Compound & Symmetry & Theory & Result \\
\hline
MgZr(SO$_{4}$)$_{3}$ & R3c & DFT-r2SCAN & main Raman peak position 952 cm⁻¹; Raman peak area percent (strongest line) 18; Raman scattering efficiency S of the strongest mode 52 ×10⁻⁹ per cm per sr; total Raman scattering efficiency 290 ×10⁻⁹ per cm per sr; average ion-clamped dielectric constant 2.54 \\
CsBaSb & P6$_{3}$/mmc & r2SCAN+rVV10 & energy above the hull (EAH) 0.0 meV atom⁻¹; atomization energy per atom 2.95 eV atom⁻¹; density ρ 5.25 g/cc; formation energy per atom including spin-orbit coupling -1.023 eV atom⁻¹ \\